At the PBEsol level, Sb substituting for Ru in B2 RuAl (Pm-3m) (on 1 of 16 sublattice sites) shows an electronic density of states near the Fermi level (within about 0.4 eV) of 0.610 states/eV per atom.